Calculated properties

C8H6N2O3 (P21/c, #14) by r²SCAN+rVV10 -> electron density-of-states effective mass 16 mₑ, effective density of states at the conduction band edge at 300 K 1.6e+21 per cm³, gap to the next-higher conduction band 0.00 eV, effective mass of holes 11 mₑ, mdh* 13 mₑ, effective density of states in the valence band at 300 K 1.2e+21 per cm³
Pt6B (C2/c), (021) surface by DFT (r2SCAN) -> work function φ 5.45 eV
Cs2K2HgBi2 (R-3m) by r²SCAN+rVV10 -> electron effective mass 0.24 mₑ
Heusler Ru2NbGa by DFT (r2SCAN) -> calculated VBM–CBM gap 0.00 eV
Rb2LiScF6 (Fm-3m, #225) by DFT (r2SCAN) -> density 3.90 g/cm³, E_hull (compound itself excluded from the hull) -7 meV atom⁻¹, crystal binding energy relative to isolated atoms 4.84 eV/atom
SrAg2GeS3Se (P21, #4) by vdW-DF3-opt2 -> calculated VBM–CBM gap 0.28 eV
AgIn3P2Se2 (P-4m2), holes by HSE06 with spin–orbit coupling -> (S²σ/τ)_max at T = 300 K 10 ×10¹⁰ W/(m K² s), (S²σ/τ)_max at T = 600 K 30 ×10¹⁰ W/(m K² s), (S²σ/τ)_max at T = 900 K 48 ×10¹⁰ W/(m K² s)
Zr8N5 (001) surface (P-4m2, #115), Zr termination above 2 N by DFT (r2SCAN) -> work function φ 2.35 eV
YFeO3 (yttrium orthoferrite) (R-3c, #167), in the LaFeO3 lattice by hybrid DFT (HSE06) -> largest local spin magnetic moment μ_spin 4.221 Bohr magnetons
Ba2SrGa2As4 (C2/m, #12) by r²SCAN with spin–orbit coupling (remark: The undoped crystal's own electrons and holes change the coefficient by 10 μV/K or more up to 10¹⁹ per cm³ at 300 K, up to 10²⁰ at 600 K and up to 10²⁰ at 900 K, and the second set's often at heavier doping and lower temperature too. Those values, of which some even have their sign reversed, hang on the gap, and on giving electrons and holes the same relaxation time. r2SCAN usually makes a gap too narrow. HSE06 gives these bands a gap of 0.44 eV) -> undoped electrical conductivity over relaxation time along the best-conducting direction at 300 K 0.23 ×10¹⁸ per Ω m s, undoped electrical conductivity over relaxation time along the best-conducting direction at 600 K 3.3 ×10¹⁸ per Ω m s, undoped electrical conductivity over relaxation time along the best-conducting direction at 900 K 10 ×10¹⁸ per Ω m s, intrinsic conductivity per relaxation time σ/τ at 300 K along the second most conductive axis 0.11 ×10¹⁸ per Ω m s, intrinsic conductivity per relaxation time σ/τ at 600 K along the second most conductive axis 1.3 ×10¹⁸ per Ω m s, intrinsic conductivity per relaxation time σ/τ at 900 K along the second most conductive axis 3.2 ×10¹⁸ per Ω m s
La2Pd6AlB (R-3m, #166) by DFT (r2SCAN) -> Vzz(B) -0.14 ×10²¹ V/m², B-site field-gradient asymmetry parameter 0.00, magnitude of CQ(B) 0.138 MHz, position of the highest-frequency peak in the boron NQR spectrum 0.069 MHz
Gd2Si2O7 (Pnma), at 300 K by DFT (r2SCAN) -> phonon thermal conductivity 4.8 W/m-K, isotopically pure lattice thermal conductivity 4.8 W/m-K, lattice thermal conductivity of a polycrystal with 100 nm grains 3.0 W/m-K, lattice heat diffusivity 2.2 mm²/s, ρc_v 2.18 MJ/(m³ K), specific-heat-weighted anharmonic phonon linewidth in percent of frequency 1.8